- P63/mmc Ta2GaC(0001) on P42/mnm IrO2(101): r2SCAN+rVV10 W_sep 5.83 J/m^2, shortest nearest-neighbour distance across the interface 1.93 Å, ΔΦ (film relative to the substrate) -0.309 eV
- R3m NiS(02-21) on F-43m BeTe(110): r2SCAN+rVV10 (remark: this method failed a lab check: work of separation) W_sep 0.721 J/m^2
- Fm-3m NaCl(100) on Fd-3m Si(100), fit 2: r2SCAN+rVV10 W_sep 0.301 J/m^2, shortest nearest-neighbour distance across the interface 2.28 Å, interface dipole potential -1.33 eV
- Lu₂Si₂O₇ (010) on a MgF₂ (110) substrate: r2SCAN+rVV10 W_sep 0.95 J/m^2, shortest nearest-neighbour distance across the interface 1.97 Å, interface dipole potential -1.02 eV
- HfB₁₂ (100) on a Zr (10-10) substrate: r2SCAN+rVV10 W_sep 5.12 J/m^2, shortest nearest-neighbour distance across the interface 2.20 Å, ΔΦ (film relative to the substrate) 1.04 eV
- BaO₂ (001) on an ε-GaSe (0001) substrate: r2SCAN+rVV10 W_sep 0.321 J/m^2, shortest nearest-neighbour distance across the interface 3.00 Å, interface dipole potential -0.282 eV
- Bi₂O₂Se (112) on a BaO (100) substrate: r2SCAN+rVV10 W_sep 0.786 J/m^2, shortest nearest-neighbour distance across the interface 2.14 Å, interface dipole potential 1.57 eV
- Pt₃Si (110) on a Ru (10-11) substrate, lattice match 2: r2SCAN+rVV10 W_sep 4.82 J/m^2, shortest nearest-neighbour distance across the interface 2.51 Å, ΔΦ (film relative to the substrate) 0.439 eV
- SrMg (110) on a ZnGa₂O₄ (110) substrate: r2SCAN+rVV10 (remark: this method failed a lab check: work of separation) W_sep 2.63 J/m^2
- Pt (110) on a CdTe (110) substrate: r2SCAN+rVV10 (remark: this method failed a lab check: work of separation) W_sep 2.03 J/m^2
- TeO₂ (101) on a Zn₂SiO₄ (21-31) substrate: r2SCAN+rVV10 W_sep 0.77 J/m^2, shortest nearest-neighbour distance across the interface 1.97 Å, interface dipole potential -0.77 eV
- I-42m Cu2CdGeTe4(110) on R-3m KPrTe2(10-11): r2SCAN+rVV10 W_sep 0.538 J/m^2, shortest nearest-neighbour distance across the interface 2.47 Å, interface dipole potential 1.34 eV
- trigonal SiO₂ (10-10) on a trigonal Pr₂O₃ (01-11) substrate: r2SCAN+rVV10 W_sep 2.86 J/m^2, shortest nearest-neighbour distance across the interface 1.58 Å, interface dipole potential 2.30 eV
- Rh (100) on a hexagonal La (0001) substrate: r2SCAN+rVV10 W_sep 4.48 J/m^2, shortest nearest-neighbour distance across the interface 2.48 Å, ΔΦ (film relative to the substrate) 1.77 eV
- cubic C (100) on a Ge (100) substrate: r2SCAN+rVV10 W_sep 3.42 J/m^2, shortest nearest-neighbour distance across the interface 1.96 Å
- V₃Sb (111) on a MoB₂ (01-12) substrate: r2SCAN+rVV10 W_sep 5.00 J/m^2, shortest nearest-neighbour distance across the interface 2.13 Å, ΔΦ (film relative to the substrate) -0.37 eV
- hexagonal MoTe₂ (0001) on a CdCN₂ (11-20) substrate: r2SCAN+rVV10 W_sep 0.406 J/m^2, shortest nearest-neighbour distance across the interface 3.13 Å, interface dipole potential -0.293 eV
- LaLuO₃ (100) on a Na₂S (110) substrate: r2SCAN+rVV10 W_sep 0.824 J/m^2, shortest nearest-neighbour distance across the interface 2.21 Å, interface dipole potential 0.675 eV
- PtSn₂ (110) on a PbSe (100) substrate: r2SCAN+rVV10 (remark: this method failed a lab check: work of separation) W_sep 0.59 J/m^2
- AlWO₄ (20-1) on an AlInP₂ (100) [zincblende (110)] substrate: r2SCAN+rVV10 W_sep 0.863 J/m^2, shortest nearest-neighbour distance across the interface 1.67 Å
- KTaO₃ (110)–Mo (110) interface: r2SCAN+rVV10 (remark: this method failed a lab check: a work of adhesion's change between two substrates) W_sep 1.61 J/m^2, interfacial work of adhesion (bounded above by 2γ of the metal) 1.61 J/m^2, angle of contact 121 deg
- P42/mnm NiF2(100) on Cmce LaOS(201): r2SCAN+rVV10 W_sep 1.16 J/m^2, shortest nearest-neighbour distance across the interface 1.87 Å, interface dipole potential 1.52 eV
- LaSn₃ (100) on a CaO (100) substrate: r2SCAN+rVV10 (remark: this method failed a lab check: work of separation) W_sep 1.10 J/m^2
- ε-TaN-structured TaN (11−20)–Cd (0001) interface: r2SCAN+rVV10 W_sep 1.02 J/m^2, interfacial work of adhesion (bounded above by 2γ of the metal) 0.919 J/m^2, angle of contact 0 deg, interfacial distance 2.68 Å